DFT results

- 4H-silicon carbide, defect pair of a B substitutional on C and an As substitutional on Si (B_{C}–As_{Si}): r2SCAN meta-GGA E_rel (lowest found at r = 3.61 Å, q = 0, zero at the nearest pair) 0.87 eV
- m-zirconium oxide, defect pair of a vacancy on the O sublattice and a Ga substitutional on Zr (V_{O}–Ga_{Zr}): r2SCAN meta-GGA E_rel (lowest found at r = 4.91 Å, q = +1, zero at the nearest pair) 0.81 eV, E_rel (lowest found at r = 5.02 Å, q = +1, zero at the nearest pair) 0.87 eV